* cubic Ba4Zn (space group Pm-3m): r2SCAN meta-GGA real part of the dielectric constant at a wavelength of 633 nm -4.5, dielectric loss factor ε″ at 633 nm wavelength 7.4
* monoclinic La2Ta3Si4 (space group P2_1/c): r2SCAN meta-GGA real part of the dielectric constant at a wavelength of 633 nm 4.5, dielectric loss factor ε″ at 633 nm wavelength 19
* Sc6RuP2 (space group P-62m): r2SCAN meta-GGA real part of the dielectric constant at a wavelength of 633 nm -0.24, dielectric loss factor ε″ at 633 nm wavelength 11
* Ti6Sn5 (space group P63/mmc): r2SCAN meta-GGA real part of the dielectric constant at a wavelength of 633 nm 2.1, dielectric loss factor ε″ at 633 nm wavelength 17